Calculated properties

We ran HSEsol on rhombohedral strontium lutetium gallium oxide Sr3LuGaO6 [R-3c, #167] and found that its net moment is 0.00 μB/formula unit.